crystal & space group & functional & remark & magnetic moment [μB per formula unit] \\
\hline
In₁₄CrGe₆S₂₈ & P1̄ & r2SCANh & the magnetic order is undecided & 4.00 \\
Ga₅N₄ & Pm & r²SCAN & - & 0.00 \\
MnFeSe2I & I-42d & r2SCAN+rVV10 & - & 0.00 \\
AcPdPbBi & P4/nmm & GGA-PBE & - & 0.00 \\
Cu2MnSiSe4 & Pmn21 & TASK & other calculations of this phase find no net moment & 5.00 \\
Ba₂LaWO₆ & P2₁/c & r2SCAN+U & - & 1.0 \\
VHfZrNbO₈ & I4̄ & DFT-LDA & another spin order may be lower & 2.00 \\
vacancy-ordered double perovskite Cs2SnBr6 & Fm-3m & r2SCAN+rVV10 & - & 0.00 \\
Ge2(OH)Br & Cm & r2SCAN+rVV10 & - & 0.00 \\
NaWO3 & Im-3 & r²SCAN & - & 0.00 \\
NbIrPt & Imm2 & r²SCAN & - & 0.00 \\
RuCoSi2 & P21 & GGA-PBEsol & other calculations of this phase find no net moment & 0.73 \\
Ni₃CoO₄ & Pm3̄m & r2SCAN+U & - & 0.00 \\
Sc₂Rh₅Sn & Pbam & r²SCAN & - & 0.00 \\
NbWReC & P4/nmm & r²SCAN & - & 0.00 \\
Rb₂AgFeCl₆ & Fm3̄m & r2SCAN+U & - & 0.00 \\